## zirconium osmium arsenide (ZrOsAs) [P-62m, #189]
r2SCAN meta-GGA results
Im ε_inter at ħω = 3 eV: 19
Im ε_inter at ħω = 5 eV: 10

## NbWSeS3 [Pm, #6]
r²SCAN+rVV10 results
Im ε_inter at ħω = 3 eV: 11
Im ε_inter at ħω = 5 eV: 12

## Ti4AuC3 [P63/mmc]
r2SCAN meta-GGA results
Im ε_inter at ħω = 0.5 eV: 46
Im ε_inter at ħω = 0.75 eV: 53
Im ε_inter at ħω = 1 eV: 52
Im ε_inter at ħω = 1.25 eV: 32
Im ε_inter at ħω = 1.5 eV: 24
Im ε_inter at ħω = 2 eV: 18

## PdSn [P63/mmc]
r2SCAN meta-GGA results
Im ε_inter at ħω = 0.5 eV: 36
Im ε_inter at ħω = 0.75 eV: 24
Im ε_inter at ħω = 1 eV: 24
Im ε_inter at ħω = 1.25 eV: 13
Im ε_inter at ħω = 1.5 eV: 10
Im ε_inter at ħω = 2 eV: 13

## Y4SnBi3 intermetallic [Pm-3m, #221]
r²SCAN+rVV10 results
Im ε_inter at ħω = 3 eV: 11
Im ε_inter at ħω = 5 eV: 7.5

## nickel cobalt selenide (NiCo2Se4) [Fd-3m, #227]
r2SCAN meta-GGA results
Im ε_inter at ħω = 3 eV: 12
Im ε_inter at ħω = 5 eV: 5.0

## ScMg2Pt9 intermetallic [P4/mmm, #123]
r2SCAN meta-GGA results
Im ε_inter at ħω = 3 eV: 13
Im ε_inter at ħω = 5 eV: 7.9

## hafnium diantimonide [P4/nmm, #129]
r2SCAN meta-GGA results
Im ε_inter at ħω = 0.5 eV: 20
Im ε_inter at ħω = 0.75 eV: 14
Im ε_inter at ħω = 1 eV: 14
Im ε_inter at ħω = 1.25 eV: 14
Im ε_inter at ħω = 1.5 eV: 20
Im ε_inter at ħω = 2 eV: 29

## rocksalt ytterbium arsenide
r2SCAN meta-GGA results
Im ε_inter at ħω = 0.5 eV: 32
Im ε_inter at ħω = 0.75 eV: 23
Im ε_inter at ħω = 1 eV: 15
Im ε_inter at ħω = 1.25 eV: 8.3
Im ε_inter at ħω = 1.5 eV: 6.3
Im ε_inter at ħω = 2 eV: 5.4

## Y3Mg3IrCuAg [P-6]
r2SCAN meta-GGA results
Im ε_inter at ħω = 3 eV: 9.7
Im ε_inter at ħω = 5 eV: 4.8

## LaMgZn2Ga2 intermetallic [P-3m1, #164]
r2SCAN meta-GGA results
Im ε_inter at ħω = 3 eV: 15
Im ε_inter at ħω = 5 eV: 8.0

## scandium iron arsenide (Sc6FeAs2) [P-62m, #189]
r2SCAN meta-GGA results
Im ε_inter at ħω = 3 eV: 11
Im ε_inter at ħω = 5 eV: 8.3

## LaPtAl5 intermetallic [P4/mmm, #123]
r2SCAN meta-GGA results
Im ε_inter at ħω = 0.5 eV: 27
Im ε_inter at ħω = 0.75 eV: 21
Im ε_inter at ħω = 1 eV: 24
Im ε_inter at ħω = 1.25 eV: 24
Im ε_inter at ħω = 1.5 eV: 18
Im ε_inter at ħω = 2 eV: 18

## La3Pt2ZnIn3 [P-62m]
r2SCAN meta-GGA results
Im ε_inter at ħω = 0.5 eV: 51
Im ε_inter at ħω = 0.75 eV: 47
Im ε_inter at ħω = 1 eV: 40
Im ε_inter at ħω = 1.25 eV: 35
Im ε_inter at ħω = 1.5 eV: 36
Im ε_inter at ħω = 2 eV: 18

## Ag5(SeO4)F2 [Amm2, #38]
r2SCAN meta-GGA results
Im ε_inter at ħω = 3 eV: 1.1
Im ε_inter at ħω = 5 eV: 1.8

## PdAg4Au4 intermetallic [I4/mmm, #139]
r2SCAN meta-GGA results
Im ε_inter at ħω = 3 eV: 6.8
Im ε_inter at ħω = 5 eV: 4.6